Calculated properties

Cs2TlTaSe4 (I-42m) | r2SCAN | minimum optical phonon frequency ω_min at the Γ point (imaginary modes negative): 28.32 cm⁻¹ | average ε∞: 4.431 | n_avg (long-wavelength limit, mean over directions): 2.105 | ne − no: 0.355
CdI2-type PdTe2 | rVV10 | minimum optical phonon frequency ω_min at the Γ point (imaginary modes negative): 63.67 cm⁻¹